Computed values

Formula  Space group  Case  Theory  Result
zincblende magnesium sulfide  -  temperature: 300, grain: 20  Boltzmann equation in r2SCAN+rVV10  r2SCAN BTE lattice thermal conductivity at 300 K, averaged over x, y and z 42.03 W/(m·K); 300 K lattice thermal conductivity (LTC) in the lowest-κ direction from r2SCAN Boltzmann transport calculations 42.03 W/(m·K); ratio of largest to smallest principal lattice thermal conductivity at 300 K from the phonon Boltzmann equation at the r²SCAN level 1.00; average relative linewidth ⟨Γ/ω⟩ at 300 K from the r2SCAN phonon Boltzmann equation 0.66 %; coherence fraction κ_C/(κ_P + κ_C) at 300 K from r2SCAN BTE calculations 0.47 %; average lattice thermal conductivity at 300 K for a grain size of 20 nm (r2SCAN+rVV10) 10.0 W/(m·K)
Mg2CdCl6  C2/m  temperature: 300  Boltzmann equation in r2SCAN+rVV10  r2SCAN BTE lattice thermal conductivity at 300 K, averaged over x, y and z 2.60 W/(m·K); lattice thermal conductivity along the least conductive direction at 300 K (dispersion-corrected r2SCAN) 0.79 W/(m·K); ratio of largest to smallest principal lattice thermal conductivity at 300 K from the phonon Boltzmann equation at the r²SCAN level 4.54; r2SCAN+vdW average phonon linewidth-to-frequency ratio at 300 K 3.1 %; coherence fraction κ_C/(κ_P + κ_C) at 300 K from r2SCAN BTE calculations 7.95 %